Simulation summary

- Zr2NiAsP (P63/mmc), (11-20) surface, 7.6 Å film: HSE12 average DOS within approximately ±0.2 eV of the Fermi level 0.368 states/eV per atom
- iron vanadium sulfide (FeV3S6) (#148): HSE06 calculated smallest direct gap 0.11 eV
- CoPd2 intermetallic (#71): r²SCAN EFG Vzz (Co) -4.34 ×10²¹ V/m², Co quadrupolar asymmetry parameter ηQ 0.12, magnitude of e²qQ/h at the Co site 44.1 MHz, highest NQR transition frequency for Co 9.43 MHz, EFG Vzz (Pd) 1.80 ×10²¹ V/m², Pd quadrupolar asymmetry parameter ηQ 0.18
- La2NBr2F (#72), H interstitial defect (H_i), at the defect's most favorable μ limit: r2SCAN with HSE06 band edges energy of defect formation with the Fermi level at the gap centre 0.73 eV
- cesium chromium chloride (Cs5CrCl8) (#65): r2SCAN+U+rVV10 width of the fully spin-polarized energy window below the VBM 0.07 eV, E_CBM(opposite spin) − E_CBM 1.43 eV
- lithium calcium neptunium oxide (LiCa2NpO6) (#146): HSE06 calculated smallest direct gap 3.13 eV, calculated Eg^SOC 2.82 eV, calculated direct band gap with SOC 2.84 eV
- ScRh3 contact on BeTe(001): r²SCAN interface energy 0.26 J/m2
- NdBa2SbO6 (#148), O vacancy (V_O): r2SCAN with HSE06 band edges (remark: further charges may be stable) PL band width W(300 K) for electron capture by the +1 state 0.69 eV
- lithium thallium lead bromide (LiTlPb2Br6) (#146): r2SCAN+rVV10 electron occupation of the 4p subshell per bromine atom 5.4, occupied Br 4p band center relative to the valence band maximum -1.87 eV
- C28H22CuN4O6 (#2): r2SCAN+rVV10 electron occupation of the 2p subshell per nitrogen atom 3.3, occupied N 2p band center relative to the valence band maximum -5.58 eV, electron occupation of the 1s subshell per hydrogen atom 0.7, occupied H 1s band center relative to the valence band maximum -6.36 eV, electron occupation of the 3d subshell per copper atom 9.3, occupied Cu 3d band center relative to the valence band maximum -1.94 eV
- Al4P2AsSb (#160), biaxially strained by +3% in the (0001) plane, cell otherwise fixed: GGA-PBEsol strain energy Es 21.12 meV per atom, average in-plane stress (σxx + σyy)/2 (tensile > 0) 4.606 GPa
- calcium nickel copper arsenide (Ca2Ni3CuAs4) (#115): r²SCAN electron occupation of the 3d subshell per nickel atom 8.9, occupied Ni 3d band center relative to the Fermi level -2.05 eV, electron occupation of the 3d subshell per copper atom 9.7, occupied Cu 3d band center relative to the Fermi level -3.29 eV, electron occupation of the 4s subshell per arsenic atom 1.7, occupied As 4s band center relative to the Fermi level -11.60 eV
- CaYPd2In4 intermetallic (#38): r²SCAN shortest Pd–In distance 2.76 Å, shortest Ca–Pd distance 2.96 Å, shortest Y–Pd distance 2.97 Å
- samarium rhodium silicide (SmRh2Si2) (#139): r²SCAN orbital-resolved DOS at EF for Sm 5d (eV⁻¹ per Sm atom) 0.73, orbital-resolved DOS at EF for Rh 4d (eV⁻¹ per Rh atom) 0.41, orbital-resolved DOS at EF for Si 3p (eV⁻¹ per Si atom) 0.26
- SiSSe (#65), at 8 gigapascals: rev-vdW-DF2 lowest optical phonon frequency at Γ (imaginary shown as negative) 49.41 cm-1
- Y3ONS2 (#160): HSE06 magnetic moment 0.0 μ_B/atom
- aluminum germanide (Al2Ge) (#11): r²SCAN calculated density 3.66 g/cc, decomposition energy (negative if stable) 124 meV per atom, cohesive energy per atom 3.56 eV per atom, DOS(EF) 0.26 per eV per atom
- gold aluminum sulfide (AuAlS2) (#49): r2SCAN+rVV10 shifted to the HSE06 gap calculated E_onset − Eg 0.47 eV, optical absorption edge at 10 μm⁻¹ (direct transitions only) 2.86 eV, absorption coefficient at 589 nm from direct transitions 0.00 per μm, ideal solar conversion efficiency of a 0.5 micron thick PV cell without phonon-assisted absorption 9.1 %
- magnesium zinc lead arsenide (MgZnPb2As4) (#82), lattice parameters set to MgZnSn2As4 values: MACE-MPA-0 (machine-learned potential) lowest optical phonon frequency at Γ (imaginary shown as negative) 42.90 cm-1
- β-Si3N4, N-vacancy-assisted migration of N-site C, neutral: CCSD(T) embedded in RPA+ (remark: In r2SCAN a form with the empty site further from the guest, or the host further rearranged, lies up to 0.4 eV below the lowest compact form; The program warned of excitonic_instability at the lowest form or on the highest hop, so an electronic state may not be the lowest; At the highest saddle the closed shell isn't the lowest electronic state; this method missed its lab check) Em (at least along [0 0 1]) 5.27 eV
- francium copper chloride (FrCuCl4) (#15): r2SCAN+rVV10 shifted to the HSE06 gap calculated E_onset − Eg 0.09 eV, optical absorption edge at 10 μm⁻¹ (direct transitions only) 2.12 eV, ideal solar conversion efficiency of a 0.5 micron thick PV cell without phonon-assisted absorption 24.8 %
- Na2MgSn (P63/mmc), (10-10) surface, ending in half a plane of Mg over Na2Sn, from the bulk band edges: r²SCAN surface electron affinity χ 2.6 eV
- barium tin arsenide (BaSnAs2) (#15), start: r²SCAN: GW (G₀W₀@r2SCAN) calculated bandgap energy 1.4 eV
- Pd2CuAu2 intermetallic (#12): r²SCAN bare Drude plasma energy 6.25 eV, unscreened plasma energy (minimum over polarisation directions) 5.91 eV, −Re(ε)/Im(ε) at a wavelength of 633 nm 0.52, solar absorptance of an opaque sample 34 %, light transmittance τv of a 10 nm layer 29 %, energy width ΔE of the hyperbolic window 0.00 eV
- orthorhombic TiTb2O5: r²SCAN ν of the strongest IR band 335 cm-1, band strength A of the most intense IR absorption 1514 km/mol, total integrated IR intensity 8014 km/mol, ωLO,max 883 cm-1
- MgInN (P2221): r²SCAN calculated density 4.67 g/cc, decomposition energy (negative if stable) 309 meV per atom, cohesive energy per atom 3.19 eV per atom, DOS(EF) 0.22 per eV per atom
- FeSc2RuTe6 (Pm): r2SCAN+rVV10 largest atom-resolved magnetic moment 3.04 μ_B, μ_0M_s 0.00 T, spin polarization ratio at the Fermi energy (absolute value) 0.00 %, E(lowest non-FM order) − E(FM) -29 meV per magnetic atom
- Gd2SiO4(CO3) (P-1): r²SCAN elastic stiffness C45 14.3 GPa, elastic stiffness C46 3.6 GPa, elastic stiffness C56 2.2 GPa
- beta-HgI2O6: r2SCAN+rVV10 elastic stiffness C44 22.6 GPa, elastic stiffness C55 17.0 GPa, elastic stiffness C66 27.0 GPa, elastic stiffness C15 2.7 GPa, elastic stiffness C25 -1.9 GPa, elastic stiffness C35 -5.6 GPa
- magnesium bismuth hafnium oxide (MgBi2HfO6) (#146), under +1.5% shear between [11-20] and [0001]: DD-RSH-CAM calculated lowest direct band-gap energy E_dir 5.373 eV
- FePd2Cu intermetallic (#139): r²SCAN magnetic moment 1.0 μ_B/atom
- titanium molybdenum antimonide (Ti2MoSb) (#123), (110) surface, 7.2 Å thick layer: GGA-PBEsol γ_surf 1.5 J/m2